DFT results

Within MACE-MPA-0 (machine-learned potential), rhombohedral La4Mg3Ga [R-3m] (uniaxial ε_[1-100] = +3%, ε⊥ = 0) is found to have an energy relative to the unstrained cell of 5.734 meV/atom and a uniaxial stress, positive in tension of 1.981 GPa.
wurtzite GaN (+2.4% uniaxial deformation along [1-100]) was studied in GFN1-xTB (tight binding), where its energy relative to the unstrained cell equals 3.353 meV/atom and its uniaxial stress, positive in tension equals 3.454 GPa.
orthorhombic Bi2TeO6 [Aea2] (ε_biax = +0.75% in the (001) plane) was studied in SevenNet-l3i5 (machine-learned potential), where its energy relative to the unstrained cell equals 1.028 meV/atom and its mean in-plane stress, positive in tension equals 1.542 GPa.
Within PET-OMat-S (machine-learned potential), rhombohedral Zr3TaC2N2 [R-3m] (+3% biaxial strain in (0001), no Poisson relaxation) is found to have an energy relative to the unstrained cell of 36.78 meV/atom and a mean in-plane stress, positive in tension of 15.19 GPa.
KInS [P21/m] (+2% biaxial strain in the (001) plane) was studied in r²SCAN+SOC, where its energy relative to the unstrained cell equals 1.779 meV/atom and its mean in-plane stress, positive in tension equals 0.459 GPa.
rhombohedral SrClBr [R-3m] (ε_biax = +1% in the (11-20) plane) was studied in DFT-LDA, where its energy relative to the unstrained cell equals 0.801 meV/atom and its mean in-plane stress, positive in tension equals 0.493 GPa.
Ti6HfNb2In3 [Cmmm] (+1.2% biaxial strain in the (001) plane) was studied in PET-OMat-S (machine-learned potential), where its energy relative to the unstrained cell equals 1.479 meV/atom and its mean in-plane stress, positive in tension equals 1.001 GPa.
Within rev-vdW-DF2, rhombohedral Ag2WBr6 [R-3] (ε_biax = -0.75% in the (0001) plane) is found to have an energy relative to the unstrained cell of 0.552 meV/atom and a mean in-plane stress, positive in tension of -0.379 GPa.